DFT results

At the r2SCAN+rVV10 level, RaAc9Sb6Te3Se (P4/mmm, tetragonal) shows a surface energy for the energetically favored orientation and termination of 0.42 J/m². According to r2SCAN, CaSc2SiS2 (Cmcm, orthorhombic) has a surface energy for the energetically favored orientation and termination of 0.47 J/m² and a work function Φ for the most stable facet and termination of 2.03 eV.